In experiments on H8N2O8S2 (P21/c), the refractive index is 1.5016 (monoclinic, at 589 nm, anisotropic crystal). According to r²SCAN+rVV10 shifted to the HSE06 gap, monoclinic H₈N₂O₈S₂ [P2₁/c, monoclinic] has a long-wavelength refractive index of 1.58, an ε_inf of 2.50, an index of refraction n for 589 nm light of 1.59, a zero-frequency electronic birefringence Δn(0) of 0.105, a birefringence at 589 nm of 0.113 and an Abbe number Vd of 73. According to r²SCAN shifted to the HSE06 gap, monoclinic AmK₃O₄ [P2/c, monoclinic] has a long-wavelength refractive index of 1.99, an ε_inf of 3.94, an index of refraction n for 589 nm light of 2.32, a zero-frequency electronic birefringence Δn(0) of 0.317, a birefringence at 589 nm of 0.861 and a lowest photon energy with direct absorption coefficient α_dir ≥ 1 μm⁻¹ of 2.29 eV. According to r²SCAN+rVV10 shifted to the HSE06 gap, triclinic Cl₈H₂NaRe [P1̄, triclinic] has a long-wavelength refractive index of 2.58, an ε_inf of 6.67, an index of refraction n for 589 nm light of 2.08, a zero-frequency electronic birefringence Δn(0) of 1.158, a birefringence at 589 nm of 0.293 and a lowest photon energy with direct absorption coefficient α_dir ≥ 1 μm⁻¹ of 0.92 eV. At the r²SCAN+rVV10 shifted to the HSE06 gap level, tetragonal I₃RbTl₂ [I4/mmm, tetragonal] shows a long-wavelength refractive index of 2.14, an ε_inf of 4.58, an index of refraction n for 589 nm light of 2.27, a zero-frequency electronic birefringence Δn(0) of 0.018, a birefringence at 589 nm of 0.037 and an Abbe number Vd of 11. At the r²SCAN+rVV10 shifted to the HSE06 gap level, trigonal Cl₆InSnTm [P312, trigonal] shows a long-wavelength refractive index of 1.94, an ε_inf of 3.78, an index of refraction n for 589 nm light of 2.02, a zero-frequency electronic birefringence Δn(0) of 0.051, a birefringence at 589 nm of 0.055 and an Abbe number Vd of 17. At the r²SCAN+U shifted to the HSE06 gap level, monoclinic AsCoO₆Zn₂ [C2/c, monoclinic] shows a long-wavelength refractive index of 2.06, an ε_inf of 4.24, an index of refraction n for 589 nm light of 2.12, a zero-frequency electronic birefringence Δn(0) of 0.132, a birefringence at 589 nm of 0.151 and an Abbe number Vd of 26. According to r²SCAN shifted to the HSE06 gap, monoclinic O₆PdSr₂Ti [P2₁/c, monoclinic] has a long-wavelength refractive index of 2.52, an ε_inf of 6.35, an index of refraction n for 589 nm light of 2.77, a zero-frequency electronic birefringence Δn(0) of 0.015, a birefringence at 589 nm of 0.023 and a lowest photon energy with direct absorption coefficient α_dir ≥ 1 μm⁻¹ of 2.46 eV. According to r²SCAN+rVV10 shifted to the HSE06 gap, monoclinic Ba₃In₂Se₆ [C2/c, monoclinic] has a long-wavelength refractive index of 2.41, an ε_inf of 5.80, an index of refraction n for 589 nm light of 2.58, a zero-frequency electronic birefringence Δn(0) of 0.079, a birefringence at 589 nm of 0.097 and an Abbe number Vd of 9.7. At the r²SCAN shifted to the HSE06 gap level, Zn2SnS4 [P-42m] shows a long-wavelength refractive index of 2.38, an ε_inf of 5.65, an index of refraction n for 589 nm light of 2.54, a zero-frequency electronic birefringence Δn(0) of 0.034, a birefringence at 589 nm of 0.036 and a lowest photon energy with direct absorption coefficient α_dir ≥ 1 μm⁻¹ of 2.40 eV. At the r²SCAN+rVV10 shifted to the HSE06 gap level, orthorhombic PtRb₂SeTe [Imm2, orthorhombic] shows a long-wavelength refractive index of 2.43, an ε_inf of 5.93, an index of refraction n for 589 nm light of 2.70, a zero-frequency electronic birefringence Δn(0) of 0.711, a birefringence at 589 nm of 1.025 and a lowest photon energy with direct absorption coefficient α_dir ≥ 1 μm⁻¹ of 2.56 eV. Experimentally, SrZnF4 (I41/a) has a refractive index of 1.455 (at 589 nm). According to r²SCAN shifted to the HSE06 gap, SrZnF4 [P21/c] has a long-wavelength refractive index of 1.48, an ε_inf of 2.18, an index of refraction n for 589 nm light of 1.48, a zero-frequency electronic birefringence Δn(0) of 0.012, a birefringence at 589 nm of 0.013 and an Abbe number Vd of 98. At the r²SCAN shifted to the HSE06 gap level, cubic H₆InLiRb₂ [Fm3̄m, cubic] shows a long-wavelength refractive index of 1.90, an ε_inf of 3.60, an index of refraction n for 589 nm light of 1.96, a lowest photon energy with direct absorption coefficient α_dir ≥ 1 μm⁻¹ of 4.42 eV, a theoretical excess of the optical onset over the energy gap of 2.38 eV and a lowest photon energy with direct absorption coefficient α_dir ≥ 10 μm⁻¹ of 5.18 eV.